DFT results

Q: What does HSE06, on the structure from r2SCAN, of the electrons alone, at long wavelengths give for BaZnCl2F2 (Cmc21)?
A: The birefringence in HSE06 is 0.056 and the refractive index in HSE06 is 1.682.

Task: estimate the HSE06, on the structure from r2SCAN+D4, of the electrons alone, at long wavelengths result for SiI2 (R-3m).
Answer: birefringence in HSE06 0.727 and refractive index in HSE06 2.716